Q: What does PBE0 give for F_O in α-quartz SiO2?
A: The transition level above valence band (+1/-1) is 5.58 eV.

Task: estimate the r²SCAN with HSE06 band edges result for Ge_i in Bi2GeO5 (Cmc21, No. 36) (remark: further charges may be stable).
Answer: transition level above valence band (+4/+3) 2.37 eV and transition level below conduction band (+4/+3) 1.39 eV

Q: What does HSE06 give for V_Ca in ordered Sr0.5Ca0.5O (I41/amd, No. 141)?
A: The transition level above valence band (-1/-2) is 0.83 eV and the transition level below conduction band (-1/-2) is 4.18 eV.

Task: estimate the PBE0 result for a Sr_Hf-Ti_Hf pair in ordered Hf0.5Zr0.5O2 (Pc, No. 7) (ordered alloy phase).
Answer: transition level above valence band (-2/-3) 4.62 eV and transition level above valence band (-3/-4) 5.73 eV

Q: What does HSE06 give for Se_I in alpha-ZrI2 (2e (0.95, 0.25, 0.65))?
A: The transition level above valence band (0/-1) is 0.63 eV and the transition level below conduction band (0/-1) is 0.02 eV.

Q: What does HSE06 give for O_S in NbS3-I (2i Wyckoff site with reduced coordinates (0.38, 0.38, 0.19))?
A: The transition level above valence band (+2/+1) is 0.20 eV, the transition level below conduction band (+2/+1) is 0.89 eV, the transition level above valence band (+1/0) is 0.56 eV, the transition level below conduction band (+1/0) is 0.54 eV, the transition level above valence band (0/-1) is 0.88 eV and the transition level below conduction band (0/-1) is 0.21 eV.

Q: What does DD-RSH-CAM give for interstitial H in Mg2ZnTe3 (Cc)?
A: The transition level above valence band (+1/-1) is 1.56 eV and the transition level below conduction band (+1/-1) is 1.98 eV.

Task: estimate the HSE06 result for Cl_O in GaVO4 (C2/m, No. 12) (4i Wyckoff site with reduced coordinates (0.14, 0, 1.0)) (remark: further charges may be stable).
Answer: transition level above valence band (+1/0) 2.02 eV and transition level below conduction band (+1/0) 1.69 eV

Task: estimate the HSE06 result for S on Cd's site in MgCd4S5 (I-4).
Answer: transition level above valence band (-1/-2) 2.16 eV and transition level below conduction band (-1/-2) 0.42 eV

Task: estimate the r²SCAN with HSE06 band edges result for H_i in Cu2MgSiSe3S (Cm, No. 8).
Answer: transition level above valence band (+1/-1) 0.93 eV and transition level below conduction band (+1/-1) 1.29 eV

Q: What does r²SCAN with HSE06 band edges give for Cu vacancy in Cu2CdSnSe3S (Cm)?
A: The transition level above valence band (0/-1) is 0.04 eV and the transition level below conduction band (0/-1) is 0.70 eV.

Q: What does HSE06 give for N on O's site in Ca2PtSnO6 (P21/c) (site 4e at 0.14 0.2 0.45)?
A: The transition level above valence band (0/-1) is 1.79 eV and the transition level below conduction band (0/-1) is 0.96 eV.

Q: What does r²SCAN with HSE06 band edges give for C_O in alpha-Sr3(PO4)2 (Wyckoff 6c, x = 0, y = 0, z = 0.33) (remark: further charges may be stable)?
A: The transition level above valence band (0/-1) is 4.18 eV, the transition level below conduction band (0/-1) is 3.26 eV, the transition level above valence band (-1/-2) is 4.77 eV and the transition level below conduction band (-1/-2) is 2.67 eV.

Q: What does r²SCAN with HSE06 band edges give for Ga_Zn in ZnGa4As4S (R3m, No. 160) (remark: further charges may be stable)?
A: The transition level above valence band (+1/-1) is 1.21 eV and the transition level below conduction band (+1/-1) is 0.21 eV.

Q: What does HSE06 give for Ni_i in ZrO2 (P42/nmc, No. 137) (remark: further charges may be stable)?
A: The transition level above valence band (+1/0) is 4.86 eV and the transition level below conduction band (+1/0) is 0.86 eV.

Q: What does HSE06 give for an As_Ga-V_Ga pair in GaAs (remark: As_Ga–v_Ga(+1) can rearrange into a lower defect; As_Ga–v_Ga can rearrange into a lower defect)?
A: The transition level above valence band (+1/0) is 0.05 eV and the transition level below conduction band (+1/0) is 1.30 eV.

Task: estimate the DD-RSH-CAM result for N on Sb's site in Zr2Pt2GaSb (I-42d).
Answer: transition level above valence band (-3/-4) 1.20 eV and transition level below conduction band (-3/-4) 0.02 eV

Q: What does r2SCAN give for Cl_i in Hf33.33O66.67 glass (mean across sites) (remark: the same calculation in HSE06 failed its lab check; a learned potential made the glass)?
A: The transition level above valence band (+1/0) is 1.11 eV, the transition level above valence band (0/-1) is 0.50 eV and the transition level above valence band (+1/-1) is 0.80 eV.

Task: estimate the HSE06 result for Ti_Si in Na22.22Si22.22O55.56 glass (mean across sites) (remark: this method failed its lab check; a learned potential made the glass; HSE06 spreads holes too much in silica; often metastable).
Answer: transition level above valence band (-1/-2) 5.59 eV and transition level below conduction band (-1/-2) -0.37 eV

Q: What does HSE06 give for Co on Nb's site in BaNb2O6 (Pbam)?
A: The transition level above valence band (-2/-3) is 2.05 eV and the transition level below conduction band (-2/-3) is 2.03 eV.

Task: estimate the HSE06 result for a Ga_Si-Te_Si pair in Si.
Answer: transition level above valence band (+1/0) 1.07 eV and transition level below conduction band (+1/0) 0.07 eV

Task: estimate the HSE06 result for Al_Sn in BaZnSnS4 (Fdd2, No. 43) (Wyckoff position 16b at (0.07, 0.38, 0.29)).
Answer: transition level above valence band (+1/-1) 0.85 eV and transition level below conduction band (+1/-1) 2.57 eV

Q: What does r²SCAN with HSE06 band edges give for Ti_i in Ruddlesden-Popper Ca3Ti2O7 (remark: further charges may be stable)?
A: The transition level above valence band (+4/+3) is 3.90 eV.

Q: What does r²SCAN with HSE06 band edges give for Zn_Ga in Mg2GaPN4 (Pmn21, No. 31) (remark: further charges may be stable)?
A: The transition level above valence band (0/-1) is 0.89 eV and the transition level below conduction band (0/-1) is 3.16 eV.

Task: estimate the r²SCAN with HSE06 band edges result for V_Zr in half-Heusler ZrRhSb.
Answer: transition level above valence band (-3/-4) 0.79 eV and transition level below conduction band (-3/-4) 0.74 eV

Task: estimate the r²SCAN with HSE06 band edges result for H_i in YBi(PO4)2 (I-4m2, No. 119).
Answer: transition level above valence band (+1/-1) 3.88 eV and transition level below conduction band (+1/-1) 2.36 eV

Q: What does HSE06 give for V_Hf in cubic Hf3N4?
A: The transition level above valence band (+2/-4) is 0.41 eV and the transition level below conduction band (+2/-4) is 1.54 eV.

Q: What does DD-RSH-CAM give for H_i in Ba2In2O5 (Ima2, No. 46)?
A: The transition level above valence band (+1/-1) is 2.97 eV and the transition level below conduction band (+1/-1) is 0.29 eV.

Q: What does r²SCAN with HSE06 band edges give for V_Ca in CaMg2N2 (P-3m1, No. 164) (remark: further charges may be stable)?
A: The transition level above valence band (-1/-2) is 0.71 eV and the transition level below conduction band (-1/-2) is 2.54 eV.

Q: What does DD-RSH-CAM give for In_Zn in 8H-ZnS (2b site (1/3, 2/3, 0.75)) (remark: further charges may be stable)?
A: The transition level above valence band (+1/-1) is 3.66 eV and the transition level below conduction band (+1/-1) is 0.44 eV.

Task: estimate the HSE06 result for N_Te in rock-salt SrTe (Fm-3m, No. 225).
Answer: transition level above valence band (+2/+1) 0.48 eV, transition level below conduction band (+2/+1) 1.97 eV, transition level above valence band (+1/0) 0.78 eV, transition level below conduction band (+1/0) 1.66 eV, transition level above valence band (0/-1) 0.91 eV and transition level below conduction band (0/-1) 1.54 eV

Task: estimate the HSE06 result for F_i in BaZnF4 (Cmc21, No. 36).
Answer: transition level above valence band (0/-1) 1.12 eV and transition level below conduction band (0/-1) 6.02 eV